- monoclinic TcClF3 (P21/c, no. 14): r2SCAN+rVV10 computed direct gap E_g^dir 1.66 eV
- monoclinic MnNaCsCl4 (P21/m, no. 11): r2SCAN+U+rVV10 closest Mn–Cl contact distance 2.33 angstrom, closest Na–Cl contact distance 2.71 angstrom, closest Cs–Cl contact distance 3.32 angstrom